Calculated properties

* orthorhombic AgCuSr4N2 (space group No. 38): DFT (r2SCAN) nearest neighbours (Sr–N) 2.56 Å, nearest neighbours (Cu–Ag) 2.85 Å
* TiTaNbW (space group F-43m): DFT (r2SCAN) nearest neighbours (Ta–W) 2.81 Å, nearest neighbours (Ti–Nb) 2.81 Å, nearest neighbours (Ti–Ta) 2.81 Å
* Hf6ZnSb2 (space group P-62m): DFT (r2SCAN) nearest neighbours (Hf–Zn) 2.64 Å, nearest neighbours (Hf–Sb) 2.93 Å
* tetragonal Bi4Ba8O17 (space group No. 107): DFT (r2SCAN) nearest neighbours (Bi–O) 2.03 Å, nearest neighbours (Ba–O) 2.44 Å
* monoclinic Np2Rb5F12 (space group No. 12): DFT (r2SCAN) nearest neighbours (Np–F) 2.28 Å, nearest neighbours (Rb–F) 2.71 Å
* tetragonal NbKCs2Te4 (space group No. 121): r2SCAN+rVV10 nearest neighbours (Nb–Te) 2.63 Å, nearest neighbours (K–Te) 3.43 Å, nearest neighbours (Cs–Te) 3.73 Å
* Cs2TlRhBr6 (space group Fm-3m): r2SCAN+rVV10 nearest neighbours (Rh–Br) 2.50 Å, nearest neighbours (Tl–Br) 3.03 Å, nearest neighbours (Cs–Br) 3.92 Å
* perovskite-type Ta2CuO6 (space group No. 47): DFT (r2SCAN) nearest neighbours (Ta–O) 1.92 Å, nearest neighbours (Cu–O) 1.96 Å
* CoNi5Rh2 (space group I4/mmm): DFT (r2SCAN) nearest neighbours (Co–Ni) 2.45 Å, nearest neighbours (Ni–Ni) 2.45 Å, nearest neighbours (Rh–Rh) 2.58 Å
* tetragonal Zn2PbCaF8 (space group No. 82): DFT (r2SCAN) nearest neighbours (Zn–F) 1.92 Å, nearest neighbours (Ca–F) 2.35 Å, nearest neighbours (Pb–F) 2.49 Å
* monoclinic ZnPuF6·3H2O (space group No. 15): DFT (r2SCAN) nearest neighbours (O–H) 0.97 Å, nearest neighbours (H–F) 1.68 Å, nearest neighbours (Zn–F) 1.99 Å, nearest neighbours (Pu–F) 2.23 Å
* tetragonal GaIr2Co2Mn2Si (space group No. 115): DFT (r2SCAN) nearest neighbours (Ir–Si) 2.50 Å, nearest neighbours (Mn–Ir) 2.50 Å, nearest neighbours (Mn–Co) 2.52 Å, nearest neighbours (Co–Ga) 2.56 Å
* tetragonal ZrPaBa2O6 (space group No. 123): DFT (r2SCAN) nearest neighbours (Zr–O) 2.08 Å, nearest neighbours (Pa–O) 2.17 Å, nearest neighbours (Ba–O) 2.94 Å
* monoclinic CuRb4F7 (space group No. 12): DFT (r2SCAN) nearest neighbours (Cu–F) 1.86 Å, nearest neighbours (Rb–F) 2.69 Å
* Ni2RhGa3 (space group P4/mmm): DFT (r2SCAN) nearest neighbours (Ni–Ga) 2.49 Å, nearest neighbours (Rh–Ga) 2.60 Å
* trigonal CoMgPbF6 (space group No. 163): r2SCAN+U nearest neighbours (Mg–F) 1.99 Å, nearest neighbours (Co–F) 2.04 Å, nearest neighbours (Pb–F) 2.47 Å
* CaNi6Ga6 (space group Immm): DFT (r2SCAN) nearest neighbours (Ni–Ga) 2.46 Å, nearest neighbours (Ni–Ni) 2.48 Å, nearest neighbours (Ca–Ga) 2.79 Å
* monoclinic Ag2TeSe (space group No. 8): r2SCAN+rVV10 nearest neighbours (Ag–Se) 2.66 Å, nearest neighbours (Te–Se) 2.68 Å, nearest neighbours (Ag–Te) 2.70 Å
* monoclinic ZnCsF4 (space group No. 15): DFT (r2SCAN) nearest neighbours (Zn–F) 1.84 Å, nearest neighbours (Cs–F) 3.03 Å
* Fe3NiRh2 (space group Cmmm): DFT (r2SCAN) nearest neighbours (Fe–Ni) 2.48 Å, nearest neighbours (Fe–Rh) 2.55 Å
* hexagonal Al3CoTa2 (space group No. 194): DFT (r2SCAN) nearest neighbours (Co–Al) 2.45 Å, nearest neighbours (Ta–Al) 2.89 Å
* monoclinic Ga2SrSiO6 (space group No. 15): DFT (r2SCAN) nearest neighbours (Si–O) 1.61 Å, nearest neighbours (Ga–O) 1.83 Å, nearest neighbours (Sr–O) 2.46 Å
* pavonite (Bi3AgS5): DFT (r2SCAN) nearest neighbours (Ag–S) 2.55 Å, nearest neighbours (Bi–S) 2.59 Å
* orthorhombic InAg3Mg2 (space group No. 65): DFT (r2SCAN) nearest neighbours (Mg–Ag) 2.84 Å, nearest neighbours (Ag–In) 2.90 Å